Computed values

| compound | symmetry | functional | result |
|---|---|---|---|
| orthorhombic PbSi5C4Ge2 | Pmm2 | GFN1-xTB (tight binding) | conventional cell volume (Z = 1) 183.6 Å³ |
| tetragonal RhCa2SrBa | P4/mmm | DFT (r2SCAN) | cell volume 199.1 Å³; number of formula units Z 1 |